r2SCAN gives the tetragonal B₄Co₄Tb (1 0 1) surface [No. 137] (terminated by half a layer of Tb₂B₂ over Co, Co₂B₃, Co, Co, Co₂B₃, Co, Tb₂B₂ and Co) a direction-averaged surface stress (tensile positive) of 3.6 N/m.
r2SCAN predicts that orthorhombic LaN₄Sr₂Ta [No. 31] (temperature: 600 K) has a phonon frequency below which 50% of the heat is carried of 50 cm-1 and a phonon frequency below which 90% of the heat is carried of 130 cm-1.
r²SCAN+rVV10 with HSE06 band edges gives the 2D heterostructure MgI₂/BiClTe a conduction band discontinuity ΔE_c (positive if higher in MgI₂) of 1.91 eV.
r2SCAN gives hexagonal NiP₂Sc₆ [No. 189] an ε_1 at 633 nm of 0.56 and an imaginary part of the relative permittivity at 633 nm of 12.
HSE06+D3 gives tetragonal As₂GePb [No. 122] a mean atomic volume of 24.4 Å³/atom.
r2SCAN predicts that monoclinic As₂Ca₂Co₂N [No. 12] has a nearest-neighbour Co–N distance of 1.78 Å, a nearest-neighbour Co–As distance of 2.35 Å and a nearest-neighbour Ca–N distance of 2.56 Å.
r²SCAN+U gives tetragonal F₈Li₂PuU [No. 82] a number of 6d electrons per uranium atom in filled states of 0.9, an occupied U 6d band centre relative to the VBM of -7.63 eV, a number of 5f electrons per uranium atom in filled states of 3.2, an occupied U 5f band centre relative to the VBM of -0.07 eV, a number of 6d electrons per plutonium atom in filled states of 0.9 and an occupied Pu 6d band centre relative to the VBM of -7.64 eV.
r2SCAN predicts that cubic magnesium fluosilicate (MgSiF₆) [No. 225] has a CBM effective mass of 0.58 m₀.
r²SCAN+rVV10 predicts that PF5 [P63/mmc] has a formation energy of -2.83 eV/atom.
HSE06 predicts that F(S) in tetragonal ordered CdSe₀.₅S₀.₅ [No. 115] has a trap level E_t − E_v (+1/0) of 1.74 eV and a donor ionization energy (+1/0) of 0.02 eV.
r²SCAN with HSE06 band edges predicts that V(N) in orthorhombic CN₄Si₂ [No. 41] (Wyckoff position 8b (0.03, 0.09, 0.06), chemical potentials fixed by the host's decomposition products) (remark: further charges may be stable) has an E_form (E_F at midgap) of 3.75 eV.
r²SCAN+rVV10 predicts that a monoclinic TaSb₂ (001)/cubic SrTiO₃ (100) junction has a minimum interfacial distance of 2.05 Å and an interfacial dipole energy of 0.00 eV.
r²SCAN+rVV10 predicts that C30H24CdN4O8 [P-1] has an elastic modulus c44 of 11.1 GPa, an elastic modulus c55 of 19.0 GPa, an elastic modulus c66 of 10.8 GPa, an elastic modulus c14 of 2.2 GPa, an elastic modulus c15 of 9.6 GPa and an elastic modulus c16 of -12.2 GPa.
r2SCAN gives cubic HfMgNi₂ [No. 225] a color coordinate L* of 69, an a* of -1, a yellowness (b*) of -1 and a C*_ab of 1.
r²SCAN+rVV10 with HSE06 band edges gives Cdᵢ in cubic ordered Cd₀.₈₇₅Zn₀.₁₂₅Te [No. 216] (remark: further charges may be stable) a trap level E_t − E_v (+2/0) of 1.18 eV and a trap depth E_c − E_t (+2/0) of 0.43 eV.
r²SCAN+rVV10 predicts that monoclinic ordered Ba₀.₅Sr₀.₅As₂ [No. 6] has an elastic modulus c46 of 7.7 GPa.
r²SCAN with HSE06 band edges predicts that Pb on Bi's site in BiCu3S3 [P212121] (in the growth that favours it most) has an E_form (E_F at midgap) of 0.14 eV.
HSE06 gives Tl2CdSnTe4 [I-42m] a computed energy gap of 0.76 eV.
the bands' velocities (r²SCAN, with PBEsol's spin-orbit correction) gives tetragonal CdPt [No. 123] (spin-orbit: if heavy) a plasma frequency ω_p (r²SCAN, with any spin-orbit correction) of 6.86 eV.
HSE06 gives monoclinic At₂CdO₂Pb₂ [No. 12] a computed minimum direct band gap of 2.73 eV, a computed SOC-corrected band gap of 1.79 eV and a computed smallest direct gap including spin–orbit coupling (SOC) of 1.86 eV.
r2SCAN predicts that triclinic Tl₂B₄O₅(OH)₄·H₂O [No. 2] has a formation energy of -1.75 eV/atom.
r2SCAN predicts that cubic Cu₄HfMn [No. 216] has a m(Hf) of -0.11 Bohr magnetons, a m(Mn) of 4.07 Bohr magnetons and a m(Cu) of 0.03 Bohr magnetons.
r2SCAN predicts that tetragonal manganese distannide (MnSn₂) [No. 140] has a magnetic moment of 1.17 μ_B/atom.
r2SCAN gives cubic TiV₂W [No. 216] a mean atomic volume of 15.0 Å³/atom.
r²SCAN with HSE06 band edges predicts that Li(Zn) in rhombohedral Ba₃O₆PtZn [No. 167] (at the defect's most favorable μ limit) has an E_form (E_F at midgap) of -1.13 eV.
r²SCAN+rVV10 gives CrPSeS3 [C2/m] a ΔE_hull of 3 meV/atom, an E_coh per atom of 3.78 eV/atom and a ρ_calc of 3.42 g/cm^3.
r²SCAN+rVV10 gives tetragonal Cu₂GaMnTe₄ [No. 121] (remark: metallic, and in good metals electrons carry most of the heat) a Pugh ratio (K/G) of 3.69, a speed of sound (longitudinal) of 3.56 km s⁻¹, a shear wave velocity of 1.59 km s⁻¹, a Debye sound velocity v_D of 1.79 km s⁻¹, a T_D of 178 K and a minimum lattice thermal conductivity κ_min of 0.42 W m-1 K-1.
r²SCAN + spin-orbit coupling predicts that brownmillerite Ca₂FeMnO₅ has a Mn orbital moment for magnetization along the b axis of -0.023 Bohr magnetons.
HSE06 predicts that the (001) surface of Au5Ag6Zn [Immm] (12.0 Å film) has a computed energy gap of 0.00 eV.
r²SCAN+rVV10 with HSE06 band edges gives Hᵢ in tetragonal ordered Hg₀.₅Zn₀.₅Se [No. 122] (at the defect's most favorable μ limit) a formation energy (charge +1, Fermi level at VBM) of 0.66 eV and a formation energy (charge 0, Fermi level at VBM) of 1.66 eV.
PBEsol gives trigonal CeO₆SbZr [No. 149] a mean atomic volume of 14.0 Å³/atom.
PET-MAD-S 1.6 (machine-learned potential) gives monoclinic AgCuGeS₂Te [No. 8] ((010)-plane biaxial strain: +3%) a lowest zone-center optical phonon frequency (negative if imaginary) of 40.44 cm-1.